RbCu2HfCl8 (space group P-1, triclinic) by hybrid DFT (HSE06) -> maximum absolute local magnetic moment on Cu (atomic-sphere integration) 0.35 μ_B
La2Ga3Ge (space group P-6m2, hexagonal) by DFT (r2SCAN) -> ρλ product along the least favorable axis 27.5 ×10⁻¹⁶ Ω m²
ZnC2O4 (space group P2_1/c, monoclinic), N incorporated on the O sublattice, 4e site at (0.2, 0.2, 0.82), most favorable growth conditions for the defect by r2SCAN with HSE06 band edges (remark: further charges may be stable) -> formation energy E_f of the defect with charge 0 for a Fermi level at the top of the valence band 3.21 eV, formation energy E_f of the defect with charge -1 for a Fermi level at the top of the valence band 5.05 eV
PrPdIn (space group P-62m, hexagonal) by DFT (r2SCAN) -> cell volume per atom 23.6 Å³/atom
Pd8Zn2Si (space group Immm) by DFT (r2SCAN) -> unscreened Drude ħω_p 4.56 eV, lowest unscreened intraband plasma energy over electric-field directions 4.15 eV, Q_LSP (−ε′/ε″) at 633 nm 0.46, opaque-surface solar absorptance α_sol 36 %, visible transmittance T_vis at a film thickness of 10 nm 24 %, width of the hyperbolic frequency range 0.00 eV
GdCrF6 (space group R-3, rhombohedral) by r2SCAN+U -> effective density of states in the valence band at 300 K 2.8e+21 cm^-3, energy offset ΔE to the next same-spin valence band 0.00 eV, absolute energy difference between the majority- and minority-spin VBMs 1.88 eV
Y2CoRh (space group Amm2, orthorhombic) by DFT (r2SCAN) -> shortest Co–Rh bond length 2.53 angstrom, shortest Y–Rh bond length 2.87 angstrom, shortest Y–Co bond length 2.91 angstrom
ScZrRuCu (space group F-43m) by DFT (r2SCAN) -> Sc 3d PDOS at EF (states/eV/Sc atom) 0.54, Zr 4d PDOS at EF (states/eV/Zr atom) 0.93, Ru 4d PDOS at EF (states/eV/Ru atom) 0.25, Cu 3d PDOS at EF (states/eV/Cu atom) 0.15
SiGe (space group P-6m2, hexagonal), strained +1.2% in shear between [0001] and [11-20] by GLLB-SC -> calculated direct gap Eg,dir 1.063 eV
Fr2CuCrS4 (space group Fddd, orthorhombic) by r2SCAN+rVV10 -> absolute local spin moment on Cr including SOC 1.22 μ_B, total ms (with SOC) 1.00 μB per formula unit
SrYAgSe3 (space group P21/m), at 300 K by r2SCAN+rVV10 -> frequency ω at which the normalized cumulative κL of 100 nm grains reaches 50% 44 cm-1, frequency ω at which the normalized cumulative κL of 100 nm grains reaches 90% 138 cm-1
ScCd2 (space group Cmcm) by DFT (r2SCAN) -> density 6.95 g cm⁻³, ΔE vs. competing phases 67 meV/atom, cohesive energy 2.27 eV atom⁻¹, total density of states (TDOS) at EF 0.40 per eV per atom
TiMnCo2Ir2Ga2 (space group P-4m2, tetragonal) by DFT (r2SCAN) -> mean Ti Bader volume 8.7 Å^3, mean Mn Bader volume 9.9 Å^3, mean Co Bader volume 12.0 Å^3, mean Ir Bader volume 20.1 Å^3, mean Ga Bader volume 11.2 Å^3
InGeSe3 (space group P-31m), electrons by HSE06 with spin–orbit coupling -> Seebeck coefficient at 300 K and a carrier concentration of 1e+18 cm⁻³ -247 μV/K, Seebeck coefficient at 300 K and a carrier concentration of 1e+19 cm⁻³ -89 μV/K, Seebeck coefficient at 300 K and a carrier concentration of 1e+20 cm⁻³ -23 μV/K
HgCdZn2Se4 (space group Pmm2) by DFT (LDA) -> lowest zone-center optical phonon frequency (negative if imaginary) 23.70 cm-1
åkermanite-type Sr2CuSi2O7 by DFT (r2SCAN) -> rms displacement of O along c at 298 K 0.097 angstrom, O RMS displacement ⊥ c at 298 K 0.137 angstrom
CGe2Si5 (space group P3m1, trigonal), strained +0.75% in shear between [11-20] and [1-100] by DFT-PBEsol (remark: without LO-TO splitting) -> highest optical phonon frequency at Γ 627 cm-1
Ba6Ni7F26 (space group Immm, orthorhombic) by r2SCAN+U and HSE06 (remark: has imaginary modes) -> highest LO frequency of the IR-active modes 512 cm-1
KCuO2 (space group Cmcm) by DFT (r2SCAN) -> G-modulus 19.2 GPa, Young's modulus (Y) 49.8 GPa, ν 0.30, density 3.24 g cm⁻³, incompressibility K 28.4 GPa, universal anisotropy index A^U 5.6
ZrSi (space group Fm-3m, cubic) by DFT (r2SCAN) -> density 5.03 g cm⁻³, cohesive energy 5.93 eV atom⁻¹, total density of states (TDOS) at EF 0.197 per eV per atom [observed: ZrSi (orthorhombic): density 5.66 g/cm³]
PtAuAl (space group Cmmm, orthorhombic), superlattice with 1/1 periodicity by optPBE-vdW -> mean density of states in a window of roughly ±0.4 eV centred on EF 0.330 states/eV per atom
BiCrO4 (space group P2_1/c, monoclinic) by r2SCAN+U+rVV10 (remark: Some of its fitted couplings may be false, so none of these values can be relied on) -> Weiss temperature 32 K
3R-MoTe2 (space group R3m, rhombohedral), negative charge carriers (e⁻) by r2SCAN with spin–orbit coupling (remark: The undoped crystal's own electrons and holes change the coefficient by 10 μV/K or more up to 10¹⁹ per cm³ at 900 K, and the second set's often at heavier doping and lower temperature too. Those values hang on the gap, and on giving electrons and holes the same relaxation time. r2SCAN usually makes a gap too narrow. HSE06 gives these bands a gap of 1.18 eV) -> Seebeck coefficient at 600 K and a carrier concentration of 1e+18 cm⁻³ -722 μV/K, Seebeck coefficient at 600 K and a carrier concentration of 1e+19 cm⁻³ -526 μV/K, Seebeck coefficient at 600 K and a carrier concentration of 1e+20 cm⁻³ -330 μV/K, Seebeck coefficient at 600 K and a carrier concentration of 1e+21 cm⁻³ -148 μV/K
GaSiS (space group R-3m, rhombohedral) by hybrid DFT (HSE06) -> minimum vertical separation between the two lowest conduction bands near the CBM (HSE06, up to 5 eV) 0.47 eV, HSE06-calculated limited DOS effective mass of electrons 0.22 mₑ